compound & symmetry & theory & result \\
\hline
orthorhombic NbTiSi & Pnma & r2SCAN & unscreened Drude plasma frequency ħω_p 3.03 eV; minimum unscreened ħω_p over polarizations 2.48 eV; first (lowest) plasmon energy 19.22 eV; solar absorptance α$_{s}$ (opaque) 43 %; visible light transmittance of a 10 nm film 21 %; hyperbolic bandwidth 0.00 eV \\
orthorhombic RhYSi$_{2}$ & Cmcm & r2SCAN & unscreened Drude plasma frequency ħω_p 5.18 eV; minimum unscreened ħω_p over polarizations 3.03 eV; first (lowest) plasmon energy 17.16 eV; Q$_{LSP}$ (−ε′/ε″) at 633 nm 0.07; solar absorptance α$_{s}$ (opaque) 42 %; visible light transmittance of a 10 nm film 34 % \\